1. a-Al0.62B0.2Si0.11Ca0.07O1.52: r2SCAN+rVV10 (remark: a learned potential made the glass; this method failed its lab check; its conductivities tend to be low) 600 K thermal conductivity by the Allen-Feldman (AF) method 1.34 W/mK
2. TiTaPt2 in P4/mmm: r2SCAN Fermi-level density of states g(EF) in the presence of SOC 0.69 per eV per atom, atomization energy per atom with SOC 6.41 eV atom⁻¹
3. Na2UI6 in R-3: r2SCAN+rVV10 Na-site Vzz 0.041 ×10²¹ V/m², Na quadrupolar asymmetry parameter ηQ 0.03, magnitude of CQ(Na) 0.104 MHz, max. NQR freq. (Na) 0.052 MHz, I-site Vzz 10.5 ×10²¹ V/m², I quadrupolar asymmetry parameter ηQ 0.09
4. C10H6N2O4Se2 in P21/c: r2SCAN+rVV10 shifted to the HSE06 gap RI at 589 nm (along b) 1.35, RI at 589 nm (11° from the c axis) 1.84, index of refraction at 589 nm along a principal axis tilted 45° from a 2.18
5. ScInTe3 in Cmc21, holes: r2SCAN + SOC (remark: The undoped crystal's own electrons and holes change the coefficient by 10 μV/K or more up to 10¹⁸ per cm³ at 600 K and up to 10¹⁹ at 900 K, and the second set's often at heavier doping and lower temperature too. Those values hang on the gap, and on giving electrons and holes the same relaxation time. r2SCAN usually makes a gap too narrow. HSE06 gives these bands a gap of 0.86 eV) Seebeck coefficient S at T = 300 K and doping concentration 1e+18 cm⁻³ 366 μV/K, Seebeck coefficient S at T = 300 K and doping concentration 1e+19 cm⁻³ 183 μV/K, Seebeck coefficient S at T = 300 K and doping concentration 1e+20 cm⁻³ 76 μV/K, Seebeck coefficient S at T = 300 K and doping concentration 1e+21 cm⁻³ 19 μV/K
6. Pd6Zn3In in P21/m: r2SCAN unscreened plasma frequency 5.35 eV, RMS Fermi velocity 7.86 ×10⁵ m/s, ρλ 14.0 ×10⁻¹⁶ Ω m², lowest plasma frequency ωp 4.76 eV, largest intraband plasma frequency 6.08 eV, best-axis ρλ 11.0 ×10⁻¹⁶ Ω m²
7. Ti3Pd2Zn in Pmmm: r2SCAN unscreened plasma frequency 3.90 eV, RMS Fermi velocity 3.51 ×10⁵ m/s, ρλ 12.2 ×10⁻¹⁶ Ω m², lowest plasma frequency ωp 3.74 eV, largest intraband plasma frequency 4.01 eV, best-axis ρλ 11.6 ×10⁻¹⁶ Ω m²
8. AuInI4 in I-4: PBEsol harmonic mean of the directional hole effective masses 0.660 m₀, Voigt–Reuss–Hill shear modulus 5.24 GPa, VRH-averaged elastic modulus E 12.96 GPa, elastic constant C11 11.38 GPa, elastic constant C12 4.45 GPa